DFT results

compound  space group  theory  result
cadmium mercury zinc selenide (Cd3HgZnSe5)  Cm  r²SCAN  volume of the conventional unit cell 552.8 Å³; number of formula units Z 2; volume per atom 27.64 Å³
rhodium arsenide (Rh3As2)  P-4m2  PET-MAD-S 1.6 (machine-learned potential)  volume of the conventional unit cell (Z = 1) 77.35 Å³